Calculated properties

When Ba2H3I (space group P-3m1) is calculated with HSE06 hybrid DFT, the theoretical band gap is 3.1 eV.

When V2AlC MAX phase (space group P63/mmc) (-1.5% biaxial strain in the (10-10) plane, other dimensions held) is calculated with HISS, the theoretical band gap is 0.0 eV. Experiment gives unstrained V2AlC (MAX phase, P63/mmc) a band gap of 0 eV (a metal, no gap).

We ran HSE06 hybrid DFT on trigonal SrBiRuO6 (space group P312, No. 149) and found that its theoretical band gap is 2.2 eV.

When Mn2AlCr3Se8 (space group R-3m) is calculated with HSE06 hybrid DFT, the theoretical band gap is 1.1 eV.

We ran GW (G0W0@r2SCAN) on cubic Ba2MnTeO6 (space group Fm-3m, No. 225) and found that its theoretical band gap is 2.3 eV.

We ran HSE06 hybrid DFT on SiO2 (space group P212121) (+2% biaxial strain in the (010) plane) and found that its theoretical band gap is 7.4 eV. As measured, unstrained SiO2 (phase not stated) has a band gap of 9.0 eV (indirect).

When hexagonal Zn2WMoN4 (space group P-6m2, No. 187) is calculated with HSE06 hybrid DFT, the theoretical band gap is 0.9 eV.

We ran HSE06 hybrid DFT on tetragonal CoFeAlO4 (space group P4_1, No. 76) and found that its theoretical band gap is 2.5 eV.